Computed values

monoclinic O6V2Zr in Cm by r2SCAN+U (remark: has imaginary modes) → frequency of the most unstable phonon mode -83 cm^-1, max. phonon frequency 894 cm^-1, maximum ω_LO(Γ) 881 cm^-1
orthorhombic O5Sr2Zn3 in Immm by r2SCAN (remark: has imaginary modes) → frequency of the most unstable phonon mode -49 cm^-1, max. phonon frequency 648 cm^-1, maximum ω_LO(Γ) 648 cm^-1
cubic CuLaO3 by r2SCAN (remark: has imaginary modes) → frequency of the most unstable phonon mode -163 cm^-1
Cs3TiF7 in P4/mbm by r2SCAN (remark: has imaginary modes) → frequency of the most unstable phonon mode -13 cm^-1, max. phonon frequency 642 cm^-1, maximum ω_LO(Γ) 637 cm^-1